Q: What does DFT-HSE06 give for columbite-(Fe) (FeNb<sub>2</sub>O<sub>6</sub>) (remark: the magnetic order is undecided)?
A: The net magnetisation is 4.00 μB per formula unit.

Task: estimate the r2SCAN+rVV10 result for orthorhombic AgTeO<sub>2</sub>(NO<sub>3</sub>) (space group Pbcn).
Answer: total magnetic moment 0.00 μB/formula unit

Task: estimate the DFT-r2SCAN result for cubic Mg<sub>24</sub>Zn<sub>7</sub>GeO<sub>32</sub> (space group Pm-3m).
Answer: total spin moment per formula unit 0.00 μB

Task: estimate the DFT-r2SCAN result for PtGa2MoO6 (space group Cmmm).
Answer: net magnetic moment 0.00 μB per formula unit

Task: estimate the r2SCAN+rVV10 result for tetragonal NdInTe<sub>4</sub> (space group P4/nbm) (remark: 4f moments left out).
Answer: net magnetisation per formula unit 0.00 μB

Q: What does DFT-r2SCAN give for Sr2SnWO6 (space group P21/c)?
A: The magnetic moment is 0.00 μB/formula unit.

Task: estimate the DFT-r2SCAN result for rhombohedral Cu<sub>3</sub>FePdO<sub>8</sub> (space group R-3m).
Answer: magnetic moment 0.00 μB per formula unit

Q: What does OFR2 give for trigonal BaIrPtO<sub>6</sub> (space group P312) (remark: other calculations of this phase find no net moment)?
A: The total spin moment is 2.74 μB per formula unit.